Simulation summary

Calculations on ZnAl2B28 in P1 with r2SCAN yield an energy separation between the two highest valence bands of 0.03 eV.

Calculations on SrAl2Sb2O7 in R32, rhombohedral with r2SCAN yield a calculated Eg of 3.73 eV.

With AMSET without the carriers' screening of phonons (r2SCAN's bands fitted to HSE06's, with spin-orbit coupling), we obtain for cinnabar-type mercury selenide in P3121, trigonal (temperature: 600, bands: hse06, carriers: electrons, doping: 19) an AMSET-calculated electron mobility μe at 600 K of 25 cm² V⁻¹ s⁻¹, a μe (AMSET, 600 K, second-best axis) of 20 cm² V⁻¹ s⁻¹, a relative contribution of polar optical phonons to electron scattering in the pure crystal at 600 K of 98 %, an inverse electron lifetime due to polar phonons in the impurity-free crystal at 600 K of 177.1 per ps, a μe (n = 10¹⁹ cm⁻³, 600 K, AMSET) of 25 cm² V⁻¹ s⁻¹ and an electrical conductivity σ calculated with AMSET for 10¹⁹ cm⁻³ electron doping at 600 K of 40 S/cm.

With r2SCAN+rVV10 with HSE06 band edges, we obtain for h-YInO3(10-10) covered by rhombohedral SrNiF6(11-20) an Ev(SrNiF6) - Ev(YInO3) of -2.64 eV and an Ec(SrNiF6) - Ec(YInO3) of -2.38 eV.

Calculations on InGa2CrSe6 in C2/c, monoclinic with r2SCAN yield an average QTAIM atomic volume of In of 16.7 Å3, an average QTAIM atomic volume of Ga of 14.7 Å3, an average QTAIM atomic volume of Cr of 11.3 Å3 and an average QTAIM atomic volume of Se of 30.1 Å3.

With PBEsol, we obtain for MgHgZn2Te4 in Amm2, orthorhombic ((010) in-plane biaxial strain of +2%) an E_strain of 5.793 meV/atom and an average in-plane stress (tensile positive) of 1.552 GPa.

With r2SCAN+rVV10, we obtain for Ba4AcS5 in I4/m, tetragonal a D(EF) with spin-orbit interaction of 0.25 per eV per atom.

Calculations on Sc3TeSe3 in I4132, cubic with r2SCAN yield a K0 of 57 GPa.

Calculations on Nd3Si2O8Cl in C2/c with r2SCAN shifted to the HSE06 gap (remark: 4f levels left out) yield an E_onset (direct absorption, α = 1/μm) of 7.15 eV, a calculated onset–gap separation (E_onset − E_gap) of 0.30 eV, an E_onset (direct absorption, α = 10/μm) of 7.46 eV, an α_dir(589 nm) of 0.00 per μm and a η_max of an ideal 0.5 μm thick solar cell (direct transitions only) of 0.0 %.

Calculations on Cr6AlP in Pm-3, cubic with r2SCAN yield an elastic constant C11 of 294 GPa, an elastic constant C12 of -0.2 GPa and an elastic constant C44 of 127 GPa.

With HSE06, we obtain for CsLuCdTe3 in Cmcm, orthorhombic a calculated Eg of 2.27 eV.

Calculations on CsTlGeBr4 in I4mm with r2SCAN+rVV10 shifted to the HSE06 gap yield an ordinary refractive index at 589 nm of 2.54 and a nc(589 nm) of 2.25.

Calculations on a sulfur monovacancy in Mg3HgS4 in P-43m, cubic with r2SCAN with HSE06 band edges (remark: further charges may be stable) yield a (0/2+) level relative to the valence band maximum of 1.46 eV and a (0/2+) level's depth below the conduction band minimum of 1.52 eV.

Calculations on ZnAuAg3 in P1, triclinic with N12 (remark: doubtful: it includes the strain energy of another functional's geometry) yield an enthalpy of formation of -0.06 eV per atom.

With r2SCAN+U, we obtain for MnTa3(PO4)6 in P1, triclinic a dE_g/dP of -2.4 meV/GPa, a calculated ∂Eg/∂(ln V) of 0.15 eV, a calculated dE_g^dir/d ln V of -0.14 eV, a volume scaling exponent of the magnetic moment of 0.00 and a B of 63.4 GPa.

With HSE06, we obtain for Ba2TeSe5 in Cm, monoclinic a calculated Eg of 1.00 eV.

With r2SCAN, we obtain for Pb4Se3Te in R-3m an enthalpy of formation of -0.63 eV per atom.

When unstrained BeS (F-43m) is measured, the band gap is 5.5 eV. Calculations on BeS (beryllium sulfide) in P42/mnm, tetragonal ((001) plane strained biaxially by +4.5%, remaining dimensions unchanged) with HSE06 yield a calculated Eg of 4.58 eV.

With HSE06, we obtain for TiVGaAl in Pmmm, orthorhombic (remark: without LO-TO splitting) an ω_max(Γ) of 345 1/cm.

With r2SCAN+rVV10, we obtain for TiSe in P21/m a strain ε of the layer when freed from the bulk of 0.0 %, a centre-to-centre layer separation in the crystal of 6.43 Å and a shortest distance between atoms in adjacent layers of 3.66 Å.

Calculations on 1L antimonene/Nb(100) with r2SCAN+rVV10 (remark: the sheet didn't stay whole) yield an unrelaxed work of separation W_sep of 4.11 J/m², a contact work function of 3.62 eV and a shift of the vacuum level caused by the 2D overlayer of 0.743 eV.

Calculations on Li4H16As3PC4O12 in P1, triclinic with rVV10 (remark: doubtful: the cell isn't fully relaxed) yield an enthalpy of formation of -1.06 eV per atom.

With r2SCAN, we obtain for Ni2ZrSn in Fm-3m an enthalpy of formation of -0.49 eV per atom.

With MACE-MPA-0 (machine-learned potential), we obtain for W3Mo5 in P4/mmm, tetragonal (remark: without LO-TO splitting) an ω_max(Γ) of 254 1/cm.

With HSE06, we obtain for CrRh in Pmma, orthorhombic (at 2 GPa) a calculated Eg of 0.00 eV.

With r2SCAN, we obtain for Fr2MnFe(CN)6 in Fm-3m, cubic an EFG Vzz (Fr) of 0.00 ×10²¹ V/m², an EFG Vzz (Mn) of 0.00 ×10²¹ V/m², an EFG Vzz (Fe) of 0.00 ×10²¹ V/m², an EFG Vzz (C) of -6.20 ×10²¹ V/m², a (Vxx − Vyy)/Vzz at the C site of 0.00 and an EFG Vzz (N) of -5.72 ×10²¹ V/m².

Calculations on SrMgPtGe2 in I-4m2, tetragonal ((001) plane strained biaxially by +2.25%, remaining dimensions unchanged) with HSE12 yield a lowest zone-center optical phonon frequency (negative if imaginary) of 63.71 1/cm.

With r2SCAN+rVV10, we obtain for PbPuBr6 in C2/m an energy above the hull (EAH) of 33 meV/atom, a cohesive energy of the solid of 3.31 eV per atom, a density of 5.47 g/cm3 and a formation energy per atom including spin-orbit coupling of -1.331 eV per atom.

Calculations on Rb2Cu2CdCl6 in C2/m with r2SCAN yield a r2SCAN band gap without spin-orbit coupling of 1.42 eV.

Calculations on HfTiNiIr in F-43m, cubic with r2SCAN yield a density of 12.8 g/cm3.

Calculations on IrPd2Al4 in Cmmm, orthorhombic with PBEsol yield a D(E) averaged from about 0.2 eV below to about 0.2 eV above EF of 0.291 states/eV per atom, a Hill-averaged shear modulus GH of 75.00 GPa, a polycrystalline Young's modulus (Hill) of 195.1 GPa, a Poisson's ratio (Voigt–Reuss–Hill average) of 0.300, a polycrystalline longitudinal sound velocity of 5.715 km s⁻¹ and a transverse elastic wave velocity in the polycrystal of 3.052 km s⁻¹.

With r2SCAN+U, we obtain for Li4MnOF5 in C2/m, monoclinic an energy above the hull (EAH) of 74 meV/atom and a density of 3.08 g/cm3.